DFT results

Task: estimate the r2SCAN + spin-orbit coupling result for holes in the valence band of trigonal BaSi₂ (remark: The undoped crystal's own electrons and holes change the coefficient by 10 μV/K or more up to 10²¹ per cm³ at 300 K, up to 10²¹ at 600 K and up to 10²¹ at 900 K, and the second set's often at heavier doping and lower temperature too. Those values, of which some even have their sign reversed, hang on the overlap, and on giving electrons and holes the same relaxation time. r2SCAN can close a real gap. HSE06 gives these bands no gap).
Answer: Seebeck coefficient at 300 K (doping 1e+18 per cm³) -1 μV/K, Seebeck coefficient at 300 K (doping 1e+19 per cm³) -1 μV/K, Seebeck coefficient at 300 K (doping 1e+20 per cm³) -1 μV/K and Seebeck coefficient at 300 K (doping 1e+21 per cm³) 0 μV/K

Q: What does r2SCAN + spin-orbit coupling give for conduction electrons in triclinic O₁₃P₄Sr₃ (space group P1̄)?
A: The Seebeck coefficient at 300 K (doping 1e+18 per cm³) is -402 μV/K, the Seebeck coefficient at 300 K (doping 1e+19 per cm³) is -212 μV/K and the Seebeck coefficient at 300 K (doping 1e+20 per cm³) is -68 μV/K.